First-principles data

| Compound | Space group | System | Theory | Remark | Result |
|---|---|---|---|---|---|
| Fm-3m Rh2P(110) on Pnma Ca2GeO4(010) | - | - | r²SCAN+rVV10 with HSE06 band edges | this method failed a lab check: a barrier's change between two metals on one substrate | barrier height ΦBn 1.88 eV; barrier height ΦBp 3.58 eV |
| LiBH₄·H₂O | #14 | - | r²SCAN+rVV10 | - | lattice vibrational free energy at 50 K 202 meV atom⁻¹; lattice vibrational free energy at 100 K 201 meV atom⁻¹; lattice vibrational free energy at 200 K 196 meV atom⁻¹; lattice vibrational free energy at 298 K 186 meV atom⁻¹; lattice vibrational free energy at 600 K 134 meV atom⁻¹; lattice vibrational free energy at 1000 K 26 meV atom⁻¹ |
| TbS2 | P21/c | at 600 K | r2SCAN | - | 50% quantile of the κL-weighted phonon frequency distribution for a 100 nm grain size 61 cm-1; 90% quantile of the κL-weighted phonon frequency distribution for a 100 nm grain size 155 cm-1 |
| Ag5ScF8 | C2 | - | r²SCAN + SOC | The undoped crystal's own electrons and holes change the coefficient by 10 μV/K or more up to 10¹⁹ per cm³ at 900 K, and the second set's often at heavier doping and lower temperature too. Those values, of which some even have their sign reversed, hang on the gap, and on giving electrons and holes the same relaxation time. r2SCAN usually makes a gap too narrow. HSE06 gives these bands a gap of 2.71 eV; The holes are so heavy that they may hop rather than move in bands, which the calculation assumes | S (undoped, highest-σ direction, 900 K) -704 μV/K; intrinsic thermopower along the second most conductive direction at 900 K -712 μV/K; thermopower S at 900 K (undoped, direction of third-highest electrical conductivity) -714 μV/K |
| cubic CdTe(110) covered by tetragonal BaAu₂O₄(112) | - | - | r²SCAN+rVV10 | - | closest atomic contact across the interface 2.16 Å; dipole-induced potential shift at the interface -0.248 eV |
| strontium metaniobate | #14 | - | r2SCAN | - | B0 120 GPa |
| Hf₂K₃LiS₆ | #12 | - | r2SCAN | - | electric field gradient Vzz at Li 0.021 ×10²¹ V/m²; (Vxx − Vyy)/Vzz at the Li site 0.61; absolute value of eQV_zz/h at the lithium nucleus 0.020 MHz; highest NQR transition frequency for Li 0.011 MHz; electric field gradient Vzz at Hf 1.45 ×10²¹ V/m²; (Vxx − Vyy)/Vzz at the Hf site 0.17 |
| AlAuZn | #129 | m/n superlattice, m = 1, n = 1 | LDA | doubtful: it includes the strain energy of another functional's geometry | formation enthalpy -0.2 eV atom⁻¹ |
| HgO₇Zn₆ | #173 | - | HSE06 | - | volume per atom 13 Å³/atom |
| Ni₂Si₃V | #115 | neutral interstitial C, 24-atom supercell | r2SCAN | - | D(E) averaged from about 0.4 eV below to about 0.4 eV above EF 0.490 states/eV per atom |
| PtAu | P63/mmc | - | HSE06 | - | volume per atom 16 Å³/atom |
| Br₇CsSb₂ | #2 | - | r²SCAN+rVV10 | - | first-neighbor distance r(Sb–Br) 2.56 Å; first-neighbor distance r(Cs–Br) 3.68 Å |
| K2S3 | Cmc21 | K migration by the interstitial mechanism, charge: 1, path: the easiest that leads in all three directions | r²SCAN+rVV10 on a learned potential's paths | - | energy barrier for 3D migration 0.77 eV |
| OPdSc₃ (100) | #140 | film thickness 12.1 Å | HSE06 | - | electron work function 2.9 eV |
| Tc3Ge | P63/mmc | (11-20) surface | r2SCAN | - | electron work function 4.3 eV |
| CeCu₂Ge₂La | #187 | constrained to the LaCeCu₂Si₂ lattice | HSE12s | - | D(E) averaged from about 0.4 eV below to about 0.4 eV above EF 0.329 states/eV per atom; spin polarization near the Fermi level 8.19 %; maximum local spin moment 0.993 μB |